According to r2SCAN, rhombohedral rhodium gold carbide (Rh$_5$AuC$_4$) (space group R-3m) has a total spin moment of 0.00 μB/formula unit.

At the r2SCANh level, orthorhombic sodium cadmium gold sulfide (NaCd$_2$AuS$_4$) (space group Cmmm) shows a total spin moment of 0.00 μB/formula unit.

At the MS0 level, cubic CrCd$_3$ intermetallic (space group Pm-3m) (remark: not the ground state) shows a total spin moment of 3.99 μB/formula unit.

According to r2SCAN, ThPt2Cu (space group P63/mmc) has a total spin moment of 0.00 μB/formula unit.

At the HSE06+D3 level, Cu2WSe4 (space group I-42m) shows a total spin moment of 0.00 μB/formula unit.

According to HSE06, tetragonal BaMnAl$_6$ intermetallic (space group P4/mmm) (remark: doubtful: it relaxed to a cell whose proportions differ from the given one's by over 8%; another spin order may be lower) has a total spin moment of 4.34 μB/formula unit.

At the HSE06 level, orthorhombic MgO$_5$Si$_2$ (space group Pmmn) shows a total spin moment of 0.00 μB/formula unit.

According to r2SCAN+rVV10, La2CoN2 (space group I4/mmm) (remark: the magnetic order is undecided) has a total spin moment of 0.00 μB/formula unit.

At the r2SCAN+rVV10 level, trigonal cesium platinum oxide (CsPt$_2$O$_3$) (space group P-3m1) shows a total spin moment of 0.00 μB/formula unit.

According to r2SCAN, Mg2SiO4 (space group I-4) has a total spin moment of 0.00 μB/formula unit.

According to HSE06, TlVO3 (space group Pbcm) has a total spin moment of 0.00 μB/formula unit.

At the PBE+U level, Cs2Ag2CrO4 (space group C2/m) (remark: another spin order may be lower) shows a total spin moment of 2.09 μB/formula unit.

According to r2SCAN+rVV10, trigonal magnesium cadmium sulfide (Mg$_2$CdS$_3$) (space group P-3m1) has a total spin moment of 0.00 μB/formula unit.

According to r2SCAN, cubic AgHg$_3$ intermetallic (space group Pm-3m) has a total spin moment of 0.00 μB/formula unit.

At the r2SCAN level, tetragonal Ag$_2$EuF$_2$SrTe$_2$ (space group P4mm) shows a total spin moment of 7.00 μB/formula unit.

At the LDA level, orthorhombic VFeCoAg intermetallic (space group Pmmm) (remark: doubtful; another spin order may be lower) shows a total spin moment of 0.92 μB/formula unit.